We ran r2SCAN on Fe2NiZnN in Cmmm and found that its elastic constant (C44) is 65.4 GPa, its elastic constant (C55) is 58.3 GPa and its elastic constant (C66) is 92.5 GPa.

We ran r2SCAN on RbCa2ReN4 in Pmn21 and found that its electrons per atom (filled shells, Rb 4p) is 6.0, its band centre from the valence band top (filled shells, Rb 4p) is -10.32 eV, its electrons per atom (filled shells, Re 5d) is 4.3, its band centre from the valence band top (filled shells, Re 5d) is -3.77 eV, its electrons per atom (filled shells, N 2p) is 4.4 and its band centre from the valence band top (filled shells, N 2p) is -1.77 eV.